First-principles data

tetragonal Y4NiAl3 (space group P4/mmm, No. 123) by DFT (r2SCAN) => ΔE_hull 71 meV atom⁻¹, cohesive energy 4.39 eV/atom, density of states at the Fermi level 0.35 per eV per atom, bare Sommerfeld coefficient 6.56 mJ/(mol K²), crystal density 4.60 g/cm^3
tetragonal CoNi3 (space group I4/mmm, No. 139) by PBEsol+DMFT => Sommerfeld coefficient 109.92 mJ/(mol K²)
trigonal CoAg (space group P3m1, No. 156) by PBEsol+DMFT => Sommerfeld coefficient 23.90 mJ/(mol K²)
tetragonal CaPd3P (space group P4/nmm, No. 129) by DFT (r2SCAN) => ΔE_hull 0.0 meV atom⁻¹, cohesive energy 4.41 eV/atom, density of states at the Fermi level 0.44 per eV per atom, bare Sommerfeld coefficient 5.25 mJ/(mol K²), crystal density 7.36 g/cm^3
Sc4O (space group Cmce) by DFT (r2SCAN) => phonon entropy at 50 K 7.0 J/(mol K), phonon entropy at 100 K 34.0 J/(mol K), phonon entropy at 200 K 91.5 J/(mol K), phonon entropy at 298 K 134.0 J/(mol K), phonon entropy at 600 K 216.5 J/(mol K), phonon entropy at 1000 K 279.0 J/(mol K)
orthorhombic WNi3Rh2 (space group Cmmm, No. 65) by DFT (r2SCAN) => ΔE_hull 82 meV atom⁻¹, cohesive energy 5.54 eV/atom, density of states at the Fermi level 0.74 per eV per atom, bare Sommerfeld coefficient 10.44 mJ/(mol K²), crystal density 12.57 g/cm^3, formation enthalpy with spin-orbit coupling -0.066 eV/atom
CaN2 (space group I4/mmm) by DFT (r2SCAN) => mass-specific heat capacity at 300 K 0.910 kJ/(kg K), molar electronic heat capacity C_e 0.3 J/(mol K)
LaCoIrO6 (space group P312) by r²SCAN+U => phonon entropy at 50 K 16.2 J/(mol K), phonon entropy at 100 K 48.6 J/(mol K), phonon entropy at 200 K 115.2 J/(mol K), phonon entropy at 298 K 175.5 J/(mol K), phonon entropy at 600 K 308.7 J/(mol K), phonon entropy at 1000 K 417.6 J/(mol K)
cubic BaHg4F12 (space group Im-3m, No. 229) by DFT (r2SCAN) => ΔE_hull 36 meV atom⁻¹, cohesive energy 2.73 eV/atom, density of states at the Fermi level 0.29 per eV per atom, bare Sommerfeld coefficient 11.6 mJ/(mol K²), crystal density 5.74 g/cm^3, formation enthalpy with spin-orbit coupling -1.879 eV/atom
orthorhombic HfCuZn2 (space group Cmcm, No. 63) by DFT (r2SCAN) => ΔE_hull 23 meV atom⁻¹, cohesive energy 3.52 eV/atom, density of states at the Fermi level 0.43 per eV per atom, bare Sommerfeld coefficient 4.00 mJ/(mol K²), crystal density 10.27 g/cm^3, formation enthalpy with spin-orbit coupling -0.222 eV/atom
tetragonal Zr2Ni2Rh4B (space group I4/mmm, No. 139) by DFT (r2SCAN) => ΔE_hull 0.0 meV atom⁻¹, cohesive energy 6.19 eV/atom, density of states at the Fermi level 0.55 per eV per atom, bare Sommerfeld coefficient 11.61 mJ/(mol K²), crystal density 9.79 g/cm^3
rhombohedral In3Te4 (space group R-3m, No. 166) by r²SCAN+rVV10, harmonic, at constant volume => r2SCAN harmonic phonon heat capacity at 298 K 171.5 J/(mol K)